First-principles data

With HSE06 + spin-orbit coupling, we obtain for monoclinic BaBiO3 (space group C2/m) an intrinsic Seebeck coefficient at 600 K of -168 μV/K and an intrinsic Seebeck coefficient at 900 K of -118 μV/K.
With r2SCAN + spin-orbit coupling, we obtain for monoclinic Y2ScIn3Se6 (space group C2/m) (remark: The undoped crystal's own electrons and holes change the coefficient by 10 μV/K or more up to 10¹⁸ per cm³ at 900 K, and the second set's often at heavier doping and lower temperature too. Those values hang on the gap, and on giving electrons and holes the same relaxation time. r2SCAN usually makes a gap too narrow. HSE06 gives these bands a gap of 0.95 eV) an intrinsic Seebeck coefficient at 600 K of 331 μV/K and an intrinsic Seebeck coefficient at 900 K of 236 μV/K.